Simulation summary

compound  space group  functional  result
ScAgGe  P-62m, hexagonal  r2SCAN meta-GGA  unit cell volume 165.4 Å³; number of atoms in the cell 9
Na4TiSe4  Pnma, orthorhombic  r2SCAN+rVV10  unit cell volume (36 atoms) 909.0 Å³
Ba2Mn2As2O  P6_3/mmc, hexagonal  r2SCAN+rVV10  unit cell volume 332.9 Å³; number of formula units Z 2
Mg5Pd6Sb  Cmmm, orthorhombic  r2SCAN meta-GGA  unit cell volume 387.8 Å³; number of formula units Z 2